Crystal; Symmetry; System; Method; Result
SrAgBr2Cl; P21/m; -; r²SCAN+rVV10; "electron mass (along b) 0.35 m_e; electron mass (at 13° from a) 0.38 m_e; electron mass (at 13° from the normal to the ab plane) 0.44 m_e"
Sc3RuAg2; P4/mmm; -1% uniaxial strain along [001]; rev-vdW-DF2; "density of states within about 0.2 eV of the Fermi level 0.673 states/eV per atom; energy relative to the unstrained cell 0.498 meV/atom; uniaxial stress, positive in tension -0.870 GPa"